Calculated properties

[r2SCANh] CaGa25SnAs27 (space group R3m): cell volume V (hexagonal axes, 162 atoms) = 3760 Å³
[r2SCAN+SOC] Mg2GeO4 (space group No. 74): cell volume V = 573.7 Å³, number of formula units Z = 8
[DFT-r2SCAN] BaPr2PdO5 (space group No. 127): cell volume V (Z = 2) = 276.3 Å³
[PW91] Sr2CaN2 (space group I4/mmm): cell volume V = 224.8 Å³, number of atoms in the cell = 10
[DFT-PBE] RuNiSi4 (space group No. 123): cell volume V = 85.53 Å³, number of atoms in the cell = 6, volume per atom = 14.26 Å³
[DFT-r2SCAN] RbCu2P (space group No. 166): cell volume V (hexagonal axes, 12 atoms) = 261.7 Å³
[PET-MAD-S 1.6 (machine-learned potential)] La3Pd2Ge4 (space group No. 12): cell volume V (Z = 2) = 414.7 Å³
[DFT-r2SCAN] Ta3W2Fe (space group No. 123): cell volume V (6 atoms) = 96.48 Å³
[DFT-r2SCAN] Ir2CoPtSi2 (space group No. 156): cell volume V (12 atoms) = 160.0 Å³
[PET-OMat-S (machine-learned potential)] CdTiO3 (space group R3c): cell volume V (hexagonal axes) = 353.9 Å³, number of formula units Z = 6
[DFT-PBEsol] ZrRu8 (space group No. 139): cell volume V (18 atoms) = 255.1 Å³
[PET-MAD-S 1.6 (machine-learned potential)] IrSnTe4 (space group No. 5): cell volume V = 1353 Å³, number of formula units Z = 8
[DFT-r2SCAN] LuZrCoNiAl (space group No. 25): cell volume V = 166.2 Å³, number of formula units Z = 2, volume per atom = 16.62 Å³
[DFT-PBEsol] ordered CuSe0.5Te0.5 (space group No. 122): cell volume V (16 atoms) = 350.5 Å³
[PBE+D4] AlB2N2Sb (space group No. 8): cell volume V = 171.2 Å³, number of atoms in the cell = 12, volume per atom = 14.27 Å³
[optB88-vdW] Re2S3Se (space group P-6m2): cell volume V = 224.6 Å³, number of formula units Z = 2